Calculated properties

KO [P-62m] was studied in PBEsol, where its volume of the unit cell equals 212.1 Å³ and its number of atoms in the cell equals 12.